With r2SCAN, we obtain for CoBe3Al2 in R-3m a net moment of 0.00 μB/formula unit. Calculations on chromium zirconium oxide (CrZr₁₅O₃₂) in P1 with r2SCAN (remark: the magnetic order is undecided) yield a net moment of 2.00 μB/formula unit. Calculations on orthorhombic IrSi with r2SCAN yield a net moment of 0.00 μB/formula unit. Calculations on intermetallic Ti₄Co₃Cu in Pmmm with LDA yield a net moment of 0.00 μB/formula unit. With r2SCAN+rVV10, we obtain for thallium lead hafnium selenide (Tl₂PbHfSe₄) in C2/c a net moment of 0.00 μB/formula unit. Calculations on bismuth manganese oxide (BiMnO₃) in R3m with PBEsol yield a net moment of 4.0 μB/formula unit. Calculations on uranium copper phosphide (UCu₂P₂) in P3̄m1 with HSE06 (remark: other calculations of this phase find no net moment) yield a net moment of 2.0 μB/formula unit. With PBE, we obtain for zinc beryllium oxide (Zn₃Be₂O₅) in P2₁ a net moment of 0.00 μB/formula unit. Calculations on intermetallic ZrVW in Cmcm with PBE yield a net moment of 0.00 μB/formula unit. Calculations on NaCa3ScS5 in Cm with r2SCAN+rVV10 yield a net moment of 0.00 μB/formula unit. Calculations on intermetallic AgRh in P4/mmm with optB86b-vdW (remark: another spin order may be lower) yield a net moment of 0.62 μB/formula unit. Calculations on titanium iron boride (Ti₃Fe₅B₂) in P4/mbm with r2SCAN yield a net moment of 3.38 μB/formula unit. Calculations on intermetallic MnGaAl₃ in Imma with r2SCAN yield a net moment of 0.00 μB/formula unit. Calculations on Cs2AgTaS4 in Fddd with r2SCAN+rVV10 yield a net moment of 0.00 μB/formula unit. With r2SCAN, we obtain for Na2CrMn3As3 in C2/c a net moment of 0.00 μB/formula unit. Calculations on hafnium zirconium nitride (Hf₂ZrN₄) in R3̄m with HSE06 yield a net moment of 0.00 μB/formula unit. With r2SCAN+rVV10, we obtain for FeUN2Br2 in Cmcm (remark: the magnetic order is undecided) a net moment of 0.00 μB/formula unit. With r2SCAN+rVV10, we obtain for CsAgSiTe₃ in C2/m a net moment of 0.00 μB/formula unit. With r2SCAN, we obtain for Ti5Al2C3 in R-3m a net moment of 0.00 μB/formula unit. With r2SCAN, we obtain for cesium magnesium manganese antimonide (Cs₂MgMn₄Sb₄) in Amm2 a net moment of 0.00 μB/formula unit. Calculations on Na2LiAs in P63/mmc with r2SCANh yield a net moment of 0.00 μB/formula unit. With r2SCAN, we obtain for yttrium copper germanide (YCu₃Ge₂) in P4/nmm a net moment of 0.00 μB/formula unit. Calculations on intermetallic Fe₂PtCu in P4/mmm with r2SCAN yield a net moment of 6.47 μB/formula unit. With r2SCAN+rVV10, we obtain for AgTi6S12 in P-31m a net moment of 0.00 μB/formula unit. With r2SCAN+rVV10, we obtain for Bi3NbO7 in C2221 a net moment of 0.00 μB/formula unit. Calculations on intermetallic Fe₅Ir₄ in I4/mmm with r2SCAN+rVV10 (remark: not the ground state) yield a net moment of 15.03 μB/formula unit. Calculations on Nb3VO8 in Pm with LDA (remark: another spin order may be lower) yield a net moment of 2.66 μB/formula unit. Calculations on copper mercury beryllium oxide (Cu₂HgBe₂O₆) in P1 with r2SCAN+rVV10 yield a net moment of 0.00 μB/formula unit. With r2SCAN, we obtain for GdMgB₅O₁₀ in P2₁/c a net moment of 0.00 μB/formula unit. Calculations on Sc₂Zr₃Ir₃Cu₂Sn₂Sb₃ in Imm2 with r2SCANh yield a net moment of 0.00 μB/formula unit. Calculations on intermetallic Ir₂Cu₂Ni in R3̄m with r2SCAN (remark: another spin order may be lower) yield a net moment of 0.57 μB/formula unit. With r2SCAN, we obtain for gold cobalt tin fluoride (AuCoSnF₇) in Cmcm a net moment of 0.00 μB/formula unit.